Computed values

At the r2SCAN level, a neutral Mo interstitial in Mo2S3Se in P-6m2 (36-atom cell) shows a net spin magnetic moment per cell of 4.02 μ_B and a largest on-site spin moment of 2.448 μ_B.
According to r2SCAN, neutral V_Ni in D019 trinickel aluminide (periodic cell with 24 atoms) (remark: doubtful) has a net spin magnetic moment per cell of 3.995 μ_B.
At the PBEsol+D3(BJ) level, Se_Br in Br1 Cl3 Cs4 in Pm3̄m, No. 221 (sublattice concentration 1/4) shows a net spin magnetic moment per cell of 1 μ_B and a largest on-site spin moment of 0.753 μ_B.
At the TASK level, Au_Mg (site 1 of 2) in clinoenstatite-type magnesium metagermanate (sublattice concentration 1/8) shows a net spin magnetic moment per cell of 1 μ_B and a largest on-site spin moment of 0.574 μ_B.